## Sr5Ga2 (C2/c)
r2SCAN meta-GGA results
elastic stiffness C44: 12.6 GPa
elastic stiffness C55: 11.8 GPa
elastic stiffness C66: 8.8 GPa
elastic stiffness C15: 1.3 GPa
elastic stiffness C25: 0.6 GPa
elastic stiffness C35: -0.3 GPa

## FeO8P2Te (#2)
r²SCAN+U results
elastic stiffness C44: 15.2 GPa
elastic stiffness C55: 21.1 GPa
elastic stiffness C66: 12.7 GPa
elastic stiffness C14: -2.8 GPa
elastic stiffness C15: 6.3 GPa
elastic stiffness C16: 6.6 GPa

## BaCa2Rh (#63)
r2SCAN meta-GGA results
elastic stiffness C44: 11.4 GPa
elastic stiffness C55: 17.6 GPa
elastic stiffness C66: 13.8 GPa

## AuMnS2 (#166)
r2SCAN meta-GGA results
elastic stiffness C11: 76.3 GPa
elastic stiffness C12: 40.8 GPa
elastic stiffness C13: 60.0 GPa
elastic stiffness C33: 285 GPa
elastic stiffness C44: 6.0 GPa
elastic stiffness C14: 9.6 GPa

## AgCuTe3Ti (#12)
r²SCAN+rVV10 results
elastic stiffness C46: -2.3 GPa

## Ta3NbV8 (P3m1)
r2SCAN meta-GGA results
elastic stiffness C11: 288 GPa
elastic stiffness C12: 169 GPa
elastic stiffness C13: 164 GPa
elastic stiffness C33: 293 GPa
elastic stiffness C44: 46.5 GPa
elastic stiffness C14: 0.5 GPa

## TaV6W5 (#71)
r2SCAN meta-GGA results
elastic stiffness C11: 309 GPa
elastic stiffness C12: 192 GPa
elastic stiffness C13: 241 GPa
elastic stiffness C22: 361 GPa
elastic stiffness C23: 187 GPa
elastic stiffness C33: 308 GPa

## AgBi2S5Sc (#36)
r2SCAN meta-GGA results
elastic stiffness C11: 87.2 GPa
elastic stiffness C12: 16.8 GPa
elastic stiffness C13: 28.1 GPa
elastic stiffness C22: 59.3 GPa
elastic stiffness C23: 35.4 GPa
elastic stiffness C33: 37.4 GPa